First-principles data

Task: estimate the r²SCAN+rVV10 result for AgP3Se6 (R3).
Answer: calculated electronic band gap of an unsupported layer 1.63 eV

Q: What does r²SCAN+D4 give for 1T-TiSe2 (P-3m1)?
A: The calculated electronic band gap of an unsupported layer is 0.00 eV.